Simulation summary

crystal; symmetry; method; result; measured
NiMn2TiO6; R3; r²SCAN+rVV10; "calculated density 5.29 g/cc; E_hull (compound itself excluded from the hull) 72 meV per atom; E_coh per atom 5.65 eV atom⁻¹"; -
ordered Cs0.5Na0.5H; C2/c; r²SCAN; "calculated density 2.67 g/cc; E_coh per atom 1.85 eV atom⁻¹"; -
SrHf(BO3)2; R-3; r²SCAN; "calculated density 5.25 g/cc; E_hull (compound itself excluded from the hull) -14 meV per atom; E_coh per atom 6.96 eV atom⁻¹"; -
W3ReB4; Imm2; r²SCAN; "calculated density 15.82 g/cc; E_coh per atom 7.32 eV atom⁻¹; DOS at the Fermi level 0.375 per eV per atom"; -
cobalt orthogermanate; Fd-3m; r²SCAN+U; "calculated density 5.84 g/cc; E_hull (compound itself excluded from the hull) -15 meV per atom"; -
LiPO2F2; P-421m; rev-vdW-DF2; "calculated density 2.24 g/cc; E_hull (compound itself excluded from the hull) 20 meV per atom"; -
Cs2PtAs2; Cmcm; GGA-PBE; "calculated density 5.70 g/cc; E_coh per atom 3.10 eV atom⁻¹"; -
Hf2Ni8Be9; R-3m; r²SCAN; "calculated density 7.82 g/cc; E_coh per atom 4.79 eV atom⁻¹; DOS at the Fermi level 0.67 per eV per atom"; -
TiNb3O6; R-3; r²SCAN; "calculated density 5.37 g/cc; E_hull (compound itself excluded from the hull) -53 meV per atom; E_coh per atom 6.89 eV atom⁻¹"; -
GdTeS; Cmce; GGA-PBE; "calculated density 6.29 g/cc; E_hull (compound itself excluded from the hull) 54 meV per atom; E_coh per atom 4.59 eV atom⁻¹"; -
CuCdCl4·4H2O; P-1; r²SCAN+rVV10; "calculated density 2.93 g/cc; E_hull (compound itself excluded from the hull) -12 meV per atom; E_coh per atom 3.36 eV atom⁻¹"; -
Cs2RuPbH6; Fm-3m; r²SCAN; "calculated density 6.18 g/cc; E_coh per atom 2.44 eV atom⁻¹"; -
LiCu5Be(BF4)F12; P1; r²SCAN+rVV10; "calculated density 4.16 g/cc; E_hull (compound itself excluded from the hull) 41 meV per atom"; -
Gd4NH4; P-3m1; r²SCAN; "calculated density 7.67 g/cc; E_hull (compound itself excluded from the hull) 27 meV per atom; E_coh per atom 4.22 eV atom⁻¹; DOS at the Fermi level 0.20 per eV per atom"; -
CrHfN2; I4_1/amd; r²SCAN; "calculated density 10.16 g/cc; E_hull (compound itself excluded from the hull) 38 meV per atom; E_coh per atom 6.21 eV atom⁻¹; DOS at the Fermi level 0.30 per eV per atom"; -
Rb2PtAl2S5; Imm2; r²SCAN+rVV10; "calculated density 3.87 g/cc; E_hull (compound itself excluded from the hull) 86 meV per atom; E_coh per atom 4.32 eV atom⁻¹"; -
thallium metaphosphate; P-31c; r²SCAN+rVV10; "calculated density 6.50 g/cc; E_hull (compound itself excluded from the hull) 202 meV per atom; E_coh per atom 4.70 eV atom⁻¹"; -
KPdGe; C2/m; r²SCAN+rVV10; "calculated density 4.83 g/cc; E_hull (compound itself excluded from the hull) 18 meV per atom; E_coh per atom 3.51 eV atom⁻¹; DOS at the Fermi level 0.29 per eV per atom"; -
AcTiRh; P4/nmm; r²SCAN; "calculated density 8.77 g/cc; E_hull (compound itself excluded from the hull) 111 meV per atom; E_coh per atom 5.07 eV atom⁻¹; DOS at the Fermi level 1.13 per eV per atom"; -
NaSr8N4I5; P-3m1; r²SCAN+rVV10; "calculated density 4.83 g/cc; E_hull (compound itself excluded from the hull) 13 meV per atom; E_coh per atom 3.75 eV atom⁻¹"; -
CrNi3B5; Cmcm; r²SCAN; "calculated density 6.63 g/cc; E_hull (compound itself excluded from the hull) 16 meV per atom; E_coh per atom 5.66 eV atom⁻¹; DOS at the Fermi level 0.26 per eV per atom"; -
Mn4TiO6; I-4; r²SCAN+U; "calculated density 4.06 g/cc; E_hull (compound itself excluded from the hull) 179 meV per atom"; -
Cs2(N3)Br; P4/mbm; r²SCAN+rVV10; "calculated density 4.02 g/cc; E_hull (compound itself excluded from the hull) -7 meV per atom; E_coh per atom 3.77 eV atom⁻¹"; -
GdIrZn3Ga; Cmcm; r²SCAN+rVV10; "calculated density 9.73 g/cc; E_hull (compound itself excluded from the hull) 156 meV per atom; E_coh per atom 3.70 eV atom⁻¹; DOS at the Fermi level 0.59 per eV per atom"; -
Lu2CoTcO6; P2_1/m; r²SCAN+U; "calculated density 8.88 g/cc; E_hull (compound itself excluded from the hull) 24 meV per atom"; -
alpha-CsPbI3; Pm-3m; r²SCAN+rVV10; "calculated density 4.86 g/cc; E_hull (compound itself excluded from the hull) 59 meV per atom; E_coh per atom 2.79 eV atom⁻¹"; -
uranyl metavanadate; Pnma; r²SCAN+rVV10; "calculated density 4.82 g/cc; E_hull (compound itself excluded from the hull) -10 meV per atom; E_coh per atom 6.29 eV atom⁻¹"; density = 4.43 g/cm³ (orthorhombic, experimental density)
WOBr2; C2/m; r²SCAN+rVV10; "calculated density 6.96 g/cc; E_coh per atom 4.72 eV atom⁻¹; DOS at the Fermi level 0.28 per eV per atom"; WOBr2 (phase not stated): density = 6.13 g/cm³
BaGa2SiTe6; P1; r²SCAN+rVV10; "calculated density 5.35 g/cc; E_hull (compound itself excluded from the hull) 15 meV per atom; E_coh per atom 3.47 eV atom⁻¹"; -
LiCu3Si; Fm-3m; r²SCAN; "calculated density 6.00 g/cc; E_hull (compound itself excluded from the hull) 50 meV per atom; E_coh per atom 3.72 eV atom⁻¹; DOS at the Fermi level 0.28 per eV per atom"; -
ZrCrGe; Pnma; r²SCAN; "calculated density 6.93 g/cc; E_coh per atom 4.93 eV atom⁻¹; DOS at the Fermi level 0.60 per eV per atom"; -
Pb6Cu2Sn2Se9; C2/m; r²SCAN; "calculated density 7.43 g/cc; E_coh per atom 3.35 eV atom⁻¹"; -